First-principles data

DD-RSH-CAM run on α-GaN, Sn substituting for Ga (remark: further charges may be stable) finished: (+1/0) thermodynamic transition level above the valence band edge = 3.60 eV, (+1/0) thermodynamic transition level below the conduction band edge = 0.03 eV
r2SCAN run on rhombohedral SrCuZn₂ [R-3m, #166] finished: bulk resistivity times mean free path along the axis where the product is largest = 31.6 ×10⁻¹⁶ Ω m²